DFT results

RbAg3Se2 (P-3m1) / AM05 / unit cell volume (6 atoms): 193.5 Å³
RbIF (I4/mmm) / r²SCAN+rVV10 / unit cell volume (12 atoms): 353.6 Å³
Na2MoO3 (P-1) / r²SCAN+U / unit cell volume (12 atoms): 140.4 Å³
stannite-type copper zinc tin sulfide / LDA / unit cell volume: 303.9 Å³ / number of atoms in the cell: 16
Ca4Bi2O (I4/mmm) / vdW-DF-C09 / volume of the unit cell: 358.6 Å³ / number of formula units Z: 2 / volume per atom: 25.62 Å³
Pt2MoTeSe5 (Cm) / WC / conventional cell volume (Z = 2): 379.1 Å³ / volume per atom: 21.06 Å³
CrZrCN (R3m) / MS1 (remark: not the ground state) / conventional cell volume (hexagonal axes): 130.9 Å³ / number of atoms in the cell: 12
InLaYAl (F-43m) / LDA / volume of the conventional unit cell: 406.4 Å³ / number of atoms in the cell: 16 / volume per atom: 25.40 Å³
Sr2PtH4 (I4/mmm) / r²SCAN / cell volume (Z = 2): 205.0 Å³
Au4B (R-3m) / r²SCAN / cell volume (hexagonal axes): 489.1 Å³ / number of atoms in the cell: 30 / volume per atom: 16.30 Å³
HfTaMoFe6 (I41md) / r²SCAN / unit cell volume (Z = 4): 491.8 Å³
RbNiO2 (I-42d) / r²SCAN+rVV10 / conventional cell volume (16 atoms): 249.9 Å³
Pb4Sn2Mg2Te7S (P1) / PBEsol / unit-cell volume (16 atoms): 480.9 Å³
ScRh4In3 (Pmmm) / PBEsol / volume of the conventional unit cell (8 atoms): 129.5 Å³
Cu2HgSiS2Se2 (Fmm2) / PET-OMat-S+D3(BJ) (machine-learned potential) / cell volume V: 656.0 Å³ / number of formula units Z: 4
In2Al4AsSb5 (P3m1) / PET-OMat-S (machine-learned potential) / unit cell volume (12 atoms): 372.6 Å³ / volume per atom: 31.05 Å³
SiC (P3m1) / Vashishta (force field) / conventional cell volume (Z = 5): 102.9 Å³
Cs4Te2Cl3 (I4/mmm) / r²SCAN+rVV10 / cell volume V: 679.0 Å³ / number of formula units Z: 2
Ga2SiO5 (Pnma) / MACE-MPA-0 (machine-learned potential) / volume of the unit cell: 374.6 Å³ / number of atoms in the cell: 32
SiB6 (silicon hexaboride) (R-3m) / r²SCAN / volume of the unit cell (hexagonal axes, 42 atoms): 388.5 Å³
C3H12InN (R3m) / PET-OMAD-S+D3(BJ) (machine-learned potential) / cell volume (hexagonal axes): 512.9 Å³ / number of atoms in the cell: 51
Ag10Au2In3Ga (Pmmm) / MACE-MPA-0 (machine-learned potential) / cell volume V: 298.3 Å³ / number of formula units Z: 1
Hf4BN2 (Cmcm) / PBEsol / unit cell volume (28 atoms): 373.5 Å³
CaAg2La (Fm-3m) / r²SCAN / unit cell volume (Z = 4): 420.9 Å³